Computed values

Calculations on Cs2CaCdBr6 (space group P-3m1, no. 164) with r²SCAN + SOC yield a SOC-induced valence-band spin splitting of 0.00 meV, a coefficient α of the SOC-induced valence-band spin splitting of 0.00 eV Å, a spin-splitting energy ΔE (CB) of 0.00 meV and a conduction-band spin-splitting coefficient α of 0.00 eV Å.